Computed values

DFT (PBEsol) gives Fe2LaSi (P63/mmc) a unit cell volume (8 atoms) of 142.3 Å³.
r2SCAN meta-GGA predicts that Ag2O12Te3Ti (C2/m) has a unit cell volume (36 atoms) of 520.2 Å³.
r2SCAN meta-GGA predicts that Ni (nickel) (Fm-3m) has a unit cell volume (4 atoms) of 42.06 Å³ and a volume per atom of 10.52 Å³.
r2SCAN meta-GGA gives AgSe2Y (P-421m) a unit cell volume (8 atoms) of 196.9 Å³.
r2SCAN meta-GGA predicts that BCTh (Cmcm) has a unit cell volume of 176.2 Å³ and a number of atoms in the cell of 12.
SevenNet-0 (machine-learned potential) gives Cs2IrFCl5 (I4mm) a unit cell volume of 565.9 Å³ and a number of formula units Z of 2.
r2SCAN meta-GGA gives KS2Yb (R-3m) a unit cell volume (hexagonal axes) of 303.4 Å³, a number of formula units Z of 3 and a volume per atom of 25.28 Å³.
r2SCAN meta-GGA gives AlHgZr2 (P4/mmm) a unit cell volume of 80.45 Å³ and a number of formula units Z of 1.
PET-OMat-S (machine-learned potential) predicts that Cd2HgTe3 (P3m1) has a unit cell volume (6 atoms) of 219.5 Å³ and a volume per atom of 36.58 Å³.
vdW-DF-C09 gives Au4Sc (I4/m) a unit cell volume (Z = 2) of 174.4 Å³.
DFT (PBEsol) predicts that Co2Fe6NiSi3 (Imm2) has a unit cell volume of 256.2 Å³, a number of atoms in the cell of 24 and a volume per atom of 10.67 Å³.
r2SCAN meta-GGA gives CoFe4Si (P3m1) a unit cell volume (6 atoms) of 67.44 Å³.
PBE+U gives jimboite (B2Mn3O6) a unit cell volume of 238.3 Å³ and a number of atoms in the cell of 22.
vdW-DF-cx gives AlCu3Pt (Imm2) a unit cell volume (10 atoms) of 127.6 Å³.
DFT (PBE) gives ZrW3N4 (Pm-3m) a unit cell volume of 86.29 Å³ and a number of formula units Z of 1.
r2SCAN meta-GGA predicts that CaCoP2Pd (F222) has a unit cell volume (20 atoms) of 309.6 Å³.